DFT results

We ran LDA on MoWGe4 in Cmmm and found that its cell volume is 176.9 Å³, its number of formula units Z is 2 and its volume per atom is 14.74 Å³.
When MnTeSe4 in C2/m is calculated with r2SCAN+rVV10, the unit-cell volume is 291.1 Å³ and the number of formula units Z is 2.
When Cu5Hg2Al in I4/mmm is calculated with r2SCAN+SOC, the conventional cell volume (16 atoms) is 224.8 Å³ and the volume per atom is 14.05 Å³.
We ran PBEsol on Be2Zn3Se4Te in R3m and found that its conventional cell volume (hexagonal axes) is 636.2 Å³ and its number of formula units Z is 3.
We ran r2SCAN+rVV10 on CaGaSb in Pnma and found that its volume of the unit cell (Z = 4) is 331.9 Å³ and its volume per atom is 27.66 Å³.
We ran HSE06+D3(BJ) on SnS2 (tin(IV) sulfide) in P2_1/c and found that its cell volume (12 atoms) is 309.1 Å³.
We ran r2SCAN+U on Ni2FeF7 in P2_1 and found that its unit cell volume (Z = 2) is 233.2 Å³.
We ran PBEsol on AlW2 in Fmmm and found that its unit cell volume is 184.1 Å³ and its number of formula units Z is 4.
We ran r2SCAN+rVV10 on SbO2F in P2_1/c and found that its volume of the conventional unit cell (Z = 4) is 193.1 Å³.
When Sn3Sb2Te3 in R3m is calculated with r2SCAN+rVV10, the conventional cell volume (hexagonal axes, Z = 6) is 1539 Å³ and the volume per atom is 32.07 Å³.
When ZnInAl3 in Cm is calculated with OFR2, the unit-cell volume (10 atoms) is 190.6 Å³ and the volume per atom is 19.06 Å³.
We ran r2SCAN on L12 TiCo3 (remark: doubtful) and found that its conventional cell volume is 46.13 Å³ and its number of formula units Z is 1.
We ran MACE-MPA-0 (machine-learned potential) on Co2AlPb2 in P-3m1 and found that its volume of the conventional unit cell (5 atoms) is 104.0 Å³.
We ran PBEsol on AgHBr2 in I4/mcm and found that its cell volume V is 312.1 Å³ and its number of atoms in the cell is 16.
We ran vdW-DF-cx on PbLaO2(NO3) in Cm and found that its volume of the unit cell is 241.1 Å³, its number of atoms in the cell is 16 and its volume per atom is 15.07 Å³.
We ran PBE on HgTe (mercuric telluride) in F-43m and found that its conventional cell volume (Z = 4) is 295.0 Å³.
We ran r2SCAN on Mg2HgS2Te in I-4m2 and found that its cell volume V is 326.6 Å³ and its number of formula units Z is 2.
We ran r2SCAN+rVV10 on IrTaO5 in P-1 and found that its unit-cell volume (14 atoms) is 159.6 Å³.
When In4AlP4As in I-4m2 is calculated with PBEsol, the unit cell volume (20 atoms) is 496.1 Å³.
We ran PBE on LiVMoO6 in Cm and found that its unit cell volume (18 atoms) is 221.2 Å³ and its volume per atom is 12.29 Å³.
When Ti4Fe2CN in P-3m1 is calculated with PBEsol, the volume of the unit cell is 92.05 Å³, the number of atoms in the cell is 8 and the volume per atom is 11.51 Å³.
When Pb4Sn3S5Se2 in R3m is calculated with PET-MAD-S 1.6 (machine-learned potential), the unit cell volume (hexagonal axes) is 1121 Å³, the number of formula units Z is 3 and the volume per atom is 26.68 Å³.
We ran PBEsol on TaSiGe in P3_112 and found that its unit-cell volume is 135.4 Å³, its number of formula units Z is 3 and its volume per atom is 15.04 Å³.
When NiCo2TiAl2 in P-4m2 is calculated with SevenNet-0 (machine-learned potential), the unit cell volume is 181.7 Å³, the number of atoms in the cell is 12 and the volume per atom is 15.14 Å³.